Computed values

| Crystal | Symmetry | Theory | States at the Fermi level per eV per atom of its element (Zr 4d) | States at the Fermi level per eV per atom of its element (Ge 4s) | States at the Fermi level per eV per atom of its element (Ge 4p) | States at the Fermi level per eV per atom of its element (Bi 6s) | States at the Fermi level per eV per atom of its element (Bi 6p) |
|---|---|---|---|---|---|---|---|
| Zr5GeBi2 | Pbam, No. 55 | r²SCAN | 0.88 | 0.017 | 0.13 | 0.006 | 0.081 |